Simulation summary

Compound, Symmetry, System, Method, Remark, Result, experiment
Ca₂Au₃ZnSn₄, "P4̄m2, No. 115", -, r2SCAN meta-GGA, -, energy above hull 55 meV/atom; cohesive energy 3.37 eV/atom; states at Fermi level 0.28 per eV per atom; unenhanced Sommerfeld coefficient 6.6 mJ/(mol K²); density 8.50 g/cm³; formation energy with spin-orbit coupling -0.484 eV/atom, -
SnGeO3, R-3, -, r²SCAN+rVV10, -, vibrational entropy (50 K) 7.5 J/(mol K); vibrational entropy (100 K) 25.5 J/(mol K); vibrational entropy (200 K) 62.5 J/(mol K); vibrational entropy (298 K) 95.5 J/(mol K); vibrational entropy (600 K) 169.5 J/(mol K); vibrational entropy (1000 K) 230.0 J/(mol K), -
LaPdAu3, P21/m, -, r2SCAN meta-GGA, -, energy above hull 99 meV/atom; cohesive energy 4.29 eV/atom; states at Fermi level 0.36 per eV per atom; unenhanced Sommerfeld coefficient 4.20 mJ/(mol K²); density 13.37 g/cm³; formation energy with spin-orbit coupling -0.629 eV/atom, -
Y3Ga4Ge2, C2/m, -, r2SCAN meta-GGA, -, energy above hull 1 meV/atom; cohesive energy 4.25 eV/atom; states at Fermi level 0.26 per eV per atom; unenhanced Sommerfeld coefficient 5.58 mJ/(mol K²); density 6.14 g/cm³, -
CeEu2Si4, Immm, -, r2SCAN meta-GGA, -, energy above hull 0.0 meV/atom; cohesive energy 4.55 eV/atom; states at Fermi level 0.71 per eV per atom; unenhanced Sommerfeld coefficient 11.69 mJ/(mol K²); density 5.83 g/cm³, -
Ca₃PdSn₃Ge₂, "P6̄2m, No. 189", -, r2SCAN meta-GGA, -, energy above hull 24 meV/atom; cohesive energy 3.75 eV/atom; states at Fermi level 0.35 per eV per atom; unenhanced Sommerfeld coefficient 7.38 mJ/(mol K²); density 5.67 g/cm³; formation energy with spin-orbit coupling -0.647 eV/atom, -
TiNiGe, -, "(110) film, approximately 8 Å thick, indexed in the ordered unit cell, with Sn on the outermost Ge sites", PBEsol+DMFT, -, electronic heat capacity coefficient γ 5.331 mJ/(mol K²), -
Ni₂CuSb, "Fm3̄m, No. 225", "(110) surface, 6.3 Å thick film", PBEsol+DMFT, -, electronic heat capacity coefficient γ 7.892 mJ/(mol K²), -
Cr₂C, "Pbcn, No. 60", -, r2SCAN meta-GGA, -, energy above hull 5 meV/atom; cohesive energy 4.86 eV/atom; states at Fermi level 0.49 per eV per atom; unenhanced Sommerfeld coefficient 3.45 mJ/(mol K²); density 6.08 g/cm³, -
Sc₂CoPb, "P4/mmm, No. 123", -, PBEsol+DMFT, -, electronic heat capacity coefficient γ 9.160 mJ/(mol K²), -
FeNiPt₂, "P4/mmm, No. 123", -, r2SCAN meta-GGA, -, energy above hull 0.0 meV/atom; cohesive energy 5.47 eV/atom; states at Fermi level 0.54 per eV per atom; unenhanced Sommerfeld coefficient 5.08 mJ/(mol K²); density 15.49 g/cm³; formation energy with spin-orbit coupling -0.292 eV/atom, density = 15.39 g/cm³ (ferronickelplatinum)
ScZr₂Ga₂, "P4/mbm, No. 127", -, r2SCAN meta-GGA, -, energy above hull 9 meV/atom; cohesive energy 4.84 eV/atom; states at Fermi level 0.80 per eV per atom; unenhanced Sommerfeld coefficient 9.45 mJ/(mol K²); density 6.08 g/cm³, -
a-W₀.₆₁Co₀.₃₉, -, -, r2SCAN meta-GGA, a learned potential made the glass; some cells are partly ordered, vibrational entropy at 300 K 4.26 k_B per atom; zero-point energy 29.5 meV/atom, -
Hf2TiC2, C2/m, -, "r²SCAN, harmonic", -, "vibrational entropy at 298 K by r2SCAN 106.5 J/(mol K); highest phonon at Γ without the LO shift by r2SCAN 649 cm⁻¹; most imaginary phonon (negative, or 0 if there is none) by r2SCAN 0 cm⁻¹; lowest optical phonon at Γ (negative if imaginary) by r2SCAN 130 cm⁻¹; mean phonon frequency by r2SCAN 335 cm⁻¹; zero-point energy by r2SCAN 62.4 meV per atom", -
half-Heusler TaRuSb, -, -, r2SCAN meta-GGA, -, volume at 300 K 19.53 Å³/atom; density at 300 K 11.44 g/cm³; static bulk modulus 192 GPa; bulk modulus at 0 K 190 GPa; bulk modulus at 300 K 187 GPa; heat capacity at constant pressure at 300 K 71.1 J/(mol K), -
Ni₆In₂Sn₄BiSb, "P1, No. 1", -, PBEsol+DMFT, -, electronic heat capacity coefficient γ 17.71 mJ/(mol K²), -